Simulation summary

Bi2S1.125Se1.875 in #1, randomly mixed alloy; r2SCAN+rVV10 (remark: The cell didn't keep the structure that is given, since its atoms moved up to 1.1 Å from their sites, so its values are those of a distorted form; The semilocal gap was 0.17 eV narrower at other k-points than at the end members' valleys, so the gap is too wide by about that); mean lengths of the given structures bonds (Bi–S) 2.86 Å; mean lengths of the given structures bonds (Bi–Se) 2.94 Å; mean lengths of the given structures bonds (S–S) 3.80 Å; mean lengths of the given structures bonds (S–Se) 3.72 Å; mean lengths of the given structures bonds (Se–Se) 3.73 Å
Cu3ZnFe4O12 in #204; r2SCAN+U; reflectance (450 nm) 30 %; reflectance (550 nm) 26 %; reflectance (633 nm) 28 %; reflectance (650 nm) 29 %
Cs2ZnPb in #63; r²SCAN; electrons per atom (filled shells, Cs 5p) 6.0; band centre from the valence band top (filled shells, Cs 5p) -10.32 eV; electrons per atom (filled shells, Zn 3d) 10; band centre from the valence band top (filled shells, Zn 3d) -7.10 eV; electrons per atom (filled shells, Pb 6s) 1.8; band centre from the valence band top (filled shells, Pb 6s) -8.02 eV
BaAg2GaAl in #44; r²SCAN; colour CIELAB (L*) 82; colour CIELAB (a*) 0.00; colour CIELAB (b*) 3; colour CIELAB (C*) 3
BaNi2Si2 in #63; r²SCAN; plasma energy 3.2 eV; root mean square Fermi speed 0.49 ×10⁶ m/s; coupling weighted logarithmic mean phonon energy 18 meV; coupling weighted root mean square phonon energy 25 meV; lambda times mean square phonon energy 130 meV²; phonon energy below which half of lambda lies 19 meV
LiF2H in #194; r²SCAN; lowest optical phonon at the zone centre (negative if imaginary) 31.69 cm⁻¹; mean electronic relative permittivity 1.880; long-wavelength refractive index (mean over directions) 1.371; birefringence (extraordinary less ordinary index) 0.097; vs experiment: LiF2H (R-3m): refractive index = 1.408 (at 589 nm, greatest principal value)
double perovskite Cs2NaErCl6, interstitial hydrogen atom (H_{i}); r2SCAN+rVV10 with HSE06 band edges; emission width at 300 K (hole capture at charge -1) 0.72 eV
TlNpSe2Cl in #11; r2SCAN+rVV10 shifted to the HSE06 gap; refractive index at long wavelengths 2.51; electronic permittivity 6.29; refractive index at 589 nm 2.79; birefringence at long wavelengths 0.282; birefringence at 589 nm 0.601; onset of direct absorption at 1 per μm 1.88 eV